First-principles data

r²SCAN gives MgCoGa (Imma) a volume per atom of 15 Å3/atom.
r²SCAN+rVV10 predicts that monoclinic thallium gallium protactinium chloride TlGa2PaCl8 (P2/m, No. 10) has a volume per atom of 31 Å3/atom.
r²SCAN+rVV10 predicts that CsBeNpTe3 (P21/m) has a volume per atom of 37 Å3/atom.
r²SCAN predicts that tetragonal strontium cobalt antimonide Sr2Co3Sb4 (P-4m2, No. 115) has a volume per atom of 23 Å3/atom.